First-principles data

## Pt4CuAl [Cm, #8]
DFT-r2SCAN results
ρ: 16.79 g/cm³
energy relative to competing phases: 48 meV per atom
cohesive energy per atom: 5.54 eV/atom
D(E_F): 0.59 per eV per atom

## PtPdFe3 [I4mm, #107]
DFT-PBEsol results
ρ: 12.16 g/cm³
mean nearest-neighbor separation: 2.488 Å
cell length a: 2.827 Å
c-axis length: 16.03 Å
⟨d⟩ from the Fe site to its 12 NNs: 2.593 Å